monoclinic InSbS (space group Cm, monoclinic); r2SCAN+rVV10 and r2SCAN; largest shear thickness coupling k2 7.3 %; largest clamped film e31f 0.35 C/m²; largest harvesting figure 1.0 GPa